First-principles data

[r2SCAN+rVV10] Rb3Ac2PuTe6 (C2/m): cell volume (Z = 2) = 996.2 Å³, volume per atom = 41.51 Å³
[r2SCAN+rVV10] SnSTe (P2/m): volume of the unit cell (6 atoms) = 168.2 Å³
[r²SCAN] Pd₅Al₆ (Immm): cell volume (22 atoms) = 328.7 Å³, volume per atom = 14.94 Å³
[PBEsol] InBP₂ (R3m): unit cell volume (hexagonal axes) = 214.1 Å³, number of formula units Z = 3
[PBE] TiB₁₂ (Fm3̄m): unit cell volume (Z = 4) = 397.3 Å³
[PET-OMat-S (machine-learned potential)] PtAu (P4/mmm): unit cell volume (Z = 3) = 100.2 Å³
[r2SCAN+rVV10] Cs₃Ba₂US₆ (C2/m): volume of the conventional unit cell = 805.2 Å³, number of formula units Z = 2
[r2SCAN+U+rVV10] MnTa₂O₆ (P4₂/mnm): volume of the conventional unit cell (Z = 2) = 211.1 Å³
[r²SCAN] ScSBr (P4₂/mmc): conventional cell volume = 304.2 Å³, number of atoms in the cell = 12
[r²SCAN] CuNbF₆ (Fm3̄m): conventional cell volume (Z = 4) = 537.3 Å³, volume per atom = 16.79 Å³
[HSE06] MnFe8Pt2Ni (Pmm2) (remark: doubtful): cell volume = 160.5 Å³, number of formula units Z = 1
[r²SCAN] CsCoH₃ (P6₃/mmc): conventional cell volume = 152.5 Å³, number of atoms in the cell = 10
[r²SCAN] Rh2BeSi (Fm-3m): unit cell volume (16 atoms) = 184.5 Å³, volume per atom = 11.53 Å³
[PBEsol] VPt (P4/nmm): volume of the conventional unit cell = 56.55 Å³, number of formula units Z = 2, volume per atom = 14.14 Å³
[PET-MAD-S 1.6 (machine-learned potential)] BaPt₂As (Fddd): unit cell volume = 895.2 Å³, number of formula units Z = 8
[HSEsol] CsTlCd2Br6 (Fm-3m): unit cell volume = 1284 Å³, number of atoms in the cell = 40
[PET-OMAD-S (machine-learned potential)] BaZn2Si2 (I4/mmm): conventional cell volume (10 atoms) = 198.1 Å³, volume per atom = 19.81 Å³
[PBE] LaIrGe₃ (I4mm): volume of the unit cell = 203.6 Å³, number of atoms in the cell = 10
[r²SCAN] CoCuAl₂ (P4/mmm): unit cell volume (Z = 1) = 48.55 Å³
[BEEF-vdW] Ta₆NiPt (Pm3̄): volume of the unit cell = 137.0 Å³, number of atoms in the cell = 8, volume per atom = 17.12 Å³
[r2SCAN+rVV10] YTe3 (Cmcm): unit-cell volume = 479.8 Å³, number of formula units Z = 4, volume per atom = 29.99 Å³
[r2SCANh] BaCrF5 (P212121): unit cell volume (Z = 4) = 389.5 Å³
[r²SCAN] LaRh₂Al (R3̄m): unit-cell volume (hexagonal axes) = 653.0 Å³, number of atoms in the cell = 36
[r²SCAN] LiPbRu₂O₈ (C2/m): cell volume = 362.4 Å³, number of atoms in the cell = 24